Calculated properties

r²SCAN predicts that PbAgAsS3 (P21/c, monoclinic) has a m_e* (14° from [10−1]) of 0.48 mₑ, an effective mass of electrons along the crystallographic b axis of 0.67 mₑ and a m_e* (2° from [101]) of 1.0 mₑ.
r²SCAN+rVV10 predicts that C15H17NO4 (P-1) has an effective electron mass at 2° to the a direction of 2.8 mₑ and a m_e* (2° from c*) of 15 mₑ.
r²SCAN predicts that Ru2MgO6 (P42/mnm, tetragonal) has an in-plane (ab) electron effective mass of 0.94 mₑ and an electron effective mass along c of 1.1 mₑ.
r²SCAN+rVV10 gives C5H9N3 (P21/c, monoclinic) a m_e* (17° from [10−1]) of 1.9 mₑ, a m_e* (15° from [101]) of 3.0 mₑ and an effective mass of electrons along the crystallographic b axis of 5.3 mₑ.
r²SCAN+U predicts that USrTl2Br8 (P-1, triclinic) has an electron effective mass at 3° from the b axis of 19 mₑ.
r²SCAN+U+rVV10 predicts that VCd3Cl8 (R-3m, rhombohedral) has an in-plane (ab) electron effective mass of 0.40 mₑ and an electron effective mass along c of 0.48 mₑ.
r²SCAN+rVV10 predicts that TlAg2IrCl6 (R-3) has an in-plane (ab) electron effective mass of 0.96 mₑ and an electron effective mass along c of 1.0 mₑ.
r²SCAN predicts that CuZn2P2O8 (P-1, triclinic) has an effective electron mass at 2° to the a direction of 11 mₑ.
r²SCAN+rVV10 gives Ca2Cs3At2Cl5 (I4/mmm, tetragonal) an in-plane (ab) electron effective mass of 0.36 mₑ and an electron effective mass along c of 0.48 mₑ.
r²SCAN+U gives TcCoO5 (C2/c, monoclinic) an electron mass 6° off the c-axis of 1.1 mₑ, an effective mass of electrons along the crystallographic b axis of 1.4 mₑ and an electron effective mass m* along a direction tilted 6° from the reciprocal axis a* of 2.6 mₑ.
r²SCAN+rVV10 predicts that Rb2Mn2C12O12·2H2O (P21/c, monoclinic) has an electron mass 17° off the c-axis of 33 mₑ and an electron effective mass m* along a direction tilted 17° from the reciprocal axis a* of 45 mₑ.
r²SCAN+U gives CoNaCl4 (P-1, triclinic) an effective electron mass at 6° to the a direction of 8.3 mₑ and a m_e* (18° from [111]) of 11 mₑ.